Calculations on NaIrS2 (space group R-3m) with r²SCAN yield a unit cell volume (hexagonal axes, 12 atoms) of 213.1 Å³ and a volume per atom of 17.76 Å³.

Calculations on Li2ZrI6 (space group P42/mnm) with HSEsol yield a unit cell volume of 608.2 Å³, a number of formula units Z of 2 and a volume per atom of 33.79 Å³.

With PBEsol, we obtain for FrFeF6 (space group R-3) a volume of the unit cell (hexagonal axes) of 425.6 Å³ and a number of formula units Z of 3.

Calculations on NbSeBr (space group R3m) with r²SCAN+rVV10 yield a unit cell volume (hexagonal axes, Z = 3) of 201.2 Å³.

With PET-OMAD-S (machine-learned potential), we obtain for GaB3N2As2 (space group Amm2) a unit cell volume of 181.4 Å³ and a number of atoms in the cell of 16.

Calculations on FeRhCu2 (space group I-4m2) with MACE-MPA-0 (machine-learned potential) yield a unit cell volume (Z = 2) of 101.8 Å³.

Calculations on NaScHfO4 (space group Pnma) with r²SCAN yield a unit-cell volume of 338.2 Å³, a number of atoms in the cell of 28 and a volume per atom of 12.08 Å³.

Calculations on TaNbRu2 (space group P4/mmm) with PET-OMat-S (machine-learned potential) yield a cell volume V of 64.69 Å³ and a number of atoms in the cell of 4.

With r²SCAN, we obtain for Ag2CO3 (space group P21/m) a cell volume (12 atoms) of 150.1 Å³ and a volume per atom of 12.51 Å³.

Calculations on BaPdZn (space group P-6m2) with r²SCAN yield a volume of the conventional unit cell of 79.86 Å³, a number of formula units Z of 1 and a volume per atom of 26.62 Å³.

Calculations on NbVC2 (space group P-6m2) with PBEsol yield a unit cell volume (4 atoms) of 46.94 Å³.

Calculations on galena (PbS) (space group Fm-3m) with SevenNet-0 (machine-learned potential) yield a unit cell volume of 217.1 Å³, a number of atoms in the cell of 8 and a volume per atom of 27.14 Å³.

With r²SCAN+U, we obtain for Mg2V3O8 (space group C2/m) a unit cell volume (Z = 2) of 273.0 Å³ and a volume per atom of 10.50 Å³.

With PBEsol, we obtain for AgCd2InSe4 (space group Cm) a unit cell volume (Z = 2) of 444.4 Å³.

Calculations on BiSF (space group P63mc) with SCAN+rVV10 yield a volume of the conventional unit cell of 127.4 Å³ and a number of atoms in the cell of 6.

Calculations on YbAuIn2 (space group Cmcm) with r²SCAN yield a volume of the unit cell (16 atoms) of 370.8 Å³.

With r²SCAN+rVV10, we obtain for C18H17Cl2NO5 (space group P1) a unit-cell volume of 432.6 Å³ and a number of atoms in the cell of 43.

Calculations on LiAgAl2Te2Se2 (space group C2) with PBEsol yield a unit-cell volume of 417.4 Å³, a number of atoms in the cell of 16 and a volume per atom of 26.08 Å³.

Calculations on TlAg16Al7B8O32 (space group I-4) with HSE06 yield a unit-cell volume (128 atoms) of 1426 Å³ and a volume per atom of 11.14 Å³.

With MEAM (force field), we obtain for Fe3Co2Ni (space group P4/mmm) a volume of the conventional unit cell of 69.66 Å³ and a number of atoms in the cell of 6.

Calculations on MnCoIrSi (space group F-43m) with r²SCAN yield a volume of the unit cell of 197.8 Å³ and a number of formula units Z of 4.

With r²SCAN+U, we obtain for BaFeF4 (space group Cmc21) a volume of the conventional unit cell of 366.0 Å³ and a number of formula units Z of 4.

With PET-OMat-S (machine-learned potential), we obtain for L12 TiZn3 (space group Pm-3m) a cell volume of 60.21 Å³ and a number of formula units Z of 1.

With r²SCAN, we obtain for Na3MgSbO5 (space group C2/m) a unit cell volume (40 atoms) of 453.6 Å³.

Calculations on Al2ZrO5 (space group Cmcm) with SCAN+rVV10 yield a unit cell volume of 353.5 Å³ and a number of formula units Z of 4.

Calculations on Y3AgPd2Si2Ge (space group Amm2) with r²SCAN yield a unit cell volume (Z = 2) of 348.2 Å³.

With LDA, we obtain for Sr2CuAg (space group P4/mmm) a cell volume V of 101.5 Å³ and a number of formula units Z of 1.

With SevenNet-0 (machine-learned potential), we obtain for AgF2H (space group R-3m) a volume of the conventional unit cell (hexagonal axes) of 173.8 Å³, a number of formula units Z of 3 and a volume per atom of 14.48 Å³.

Calculations on Cs2ReF2I4 (space group I4/mmm) with PBEsol yield a unit cell volume (18 atoms) of 679.5 Å³.

Calculations on BiNbO4 (space group C2/c) with r²SCAN yield a conventional cell volume of 372.2 Å³ and a number of formula units Z of 4.

Calculations on InAl6P6Sb (space group R3m) with r²SCAN yield a unit cell volume (hexagonal axes) of 939.0 Å³ and a number of atoms in the cell of 42.

With r²SCAN+rVV10, we obtain for MnN2F2 (space group C2/m) a unit cell volume (Z = 2) of 145.1 Å³.